Crystal & Symmetry & Theory & Result \\
\hline
rhombohedral LiGeBr3 & R-3, No. 148 & r²SCAN+rVV10 & volume of the unit cell (hexagonal axes) 782.4 Å³; number of atoms in the cell 30; volume per atom 26.08 Å³ \\
Sc2S2Te & Immm & PBEsol & volume of the unit cell 240.7 Å³; number of formula units Z 2; volume per atom 24.07 Å³ \\